Computed values

Q: What does r²SCAN give for In3AlNAs3 (Pmm2) (at 2 GPa)?
A: The lowest optical phonon at the zone centre (negative if imaginary) is 36.92 cm⁻¹.

Task: estimate the r²SCAN+rVV10 with HSE06 band edges result for Pd3Sn(100) [Pm-3m] on an AlSb(100) [F-43m] substrate (remark: this method failed a lab check: a barrier's change between two metals on one substrate).
Answer: electron barrier 1.27 eV and hole barrier 0.288 eV

Task: estimate the r²SCAN+U result for SrCo4O8 (C2/m).
Answer: highest phonon frequency 681 cm-1, highest longitudinal phonon frequency at gamma 677 cm-1, mean phonon frequency 429 cm-1, Debye temperature of the mean phonon frequency 823 K, widest phonon gap 0 cm-1 and zero point energy 79.8 meV/atom

Q: What does GGA-PBEsol give for the RuIr2ZnGa2Ge2(103) surface (Pnn2) (remark: may be polar)?
A: The surface energy is 1.64 J/m2.